Simulation summary

Q: What does Boltzmann equation in r²SCAN+rVV10, with Cd's mass set to 24.3 give for CdCl4O2Tb2 (space group No. 164) (temperature: 300, mass of: Cd, mass: 24.3)?
A: The wave-like tunneling fraction of the lattice thermal conductivity at 300 K from the Boltzmann transport equation in r2SCAN with the mass of one element altered is 1 %, the 4-phonon to total scattering rate ratio τ_4ph⁻¹/τ_tot⁻¹ for heat-carrying modes with one element's mass rescaled (phonon BTE, r2SCAN, 300 K) is 8 % and the phonon MFP at 50% κ_L accumulation at 300 K from the r2SCAN BTE with the atomic mass of one element modified is 37.2 nm.